First-principles data

| crystal | symmetry | system | method | remark | result |
|---|---|---|---|---|---|
| Cs2TlIrBr6 | Fm-3m | 193Ir Mössbauer spectrum | r2SCAN+rVV10 | - | isomer shift against Ir metal (Ir) -2.02 mm/s; quadrupole splitting (Ir) 0.00 mm/s |
| (101) RhVTe2 surface | P21/m | - | r2SCAN+rVV10 | - | work function 4.61 eV |
| BaCa2MgPt | P4/mmm | - | r²SCAN | - | states at Fermi level with spin-orbit coupling 0.49 per eV per atom |
| Zr4RhCu3 | R-3m | platinum dopant on a rhodium site (Pt(Rh)), 1-in-4 replacement | MACE-MPA-0 (machine-learned potential) | - | substitution energy -0.39 eV |
| Bi3AsS6 | P21/m | - | HSE06+D3 | - | theoretical band gap 1.08 eV |
| Cu3Sb0.25Fe0.75S4 | I-42m | statistically disordered mixed crystal | r²SCAN | - | mixing energy -0.3 meV/atom; interaction parameter -0.013 eV per shared site; net spin moment 0.28 μB/atom; density 4.50 g/cm³; volume above Vegard's law -0.1 % |
| PbBi2Nb2O9 | Cmc21 | - | r²SCAN | - | field gradient Vzz (Pb) -14.9 ×10²¹ V/m²; field gradient's asymmetry (Pb) 0.75; field gradient Vzz (Bi) -50.6 ×10²¹ V/m²; field gradient's asymmetry (Bi) 0.43; quadrupole coupling size (Bi) 516 MHz; highest NQR line (Bi) 84.8 MHz |
| Na2ScInBr6 | R3 | - | r²SCAN | - | r2SCAN gap without the coupling 2.46 eV |
| Ca2SnS4 | Cmmm | T = 600 K | r2SCAN+rVV10 | - | lattice thermal conductivity (a) 2.6 W/(m K); lattice thermal conductivity (b) 2.4 W/(m K); lattice thermal conductivity (c) 4.4 W/(m K) |
| LiY2AlO | P4/mmm | - | r²SCAN | - | shear modulus 60 GPa; Young's modulus 143 GPa |
| AlGaAs2 (100) [zincblende (110)]/Si (110) junction, coincidence cell 2 | - | - | r2SCAN+rVV10 | not checked against measurements | valence offset (film less substrate) -0.23 eV; conduction offset (film less substrate) 0.39 eV |
| (11-20) InAlVF6 surface | P312 | terminated by F over F and F | r2SCAN+U | - | moment within spheres of topmost atoms (V) 2.18 μB |